{"compound": "rhombohedral rubidium osmium chloride RbOsCl6", "space_group": "#166", "method": "r2SCAN+rVV10", "absolute local spin moment on Os including SOC [Bohr magnetons]": 1.54}
{"compound": "monoclinic MnPt3Ga2 intermetallic", "space_group": "#12", "method": "r²SCAN", "absolute local spin moment on Mn including SOC [Bohr magnetons]": 3.98}
{"compound": "triclinic CoPuO4(OH)2", "space_group": "#2", "method": "r2SCAN+U", "absolute local spin moment on Co including SOC [Bohr magnetons]": 2.95, "absolute local spin moment on Pu including SOC [Bohr magnetons]": 1.10, "total m_s (with SOC) [μB per formula unit]": 4.95}
{"compound": "orthorhombic Na3Sr2EuSb2As", "space_group": "#38", "method": "r2SCAN+rVV10", "absolute local spin moment on Eu including SOC [Bohr magnetons]": 6.88, "total m_s (with SOC) [μB per formula unit]": 6.98}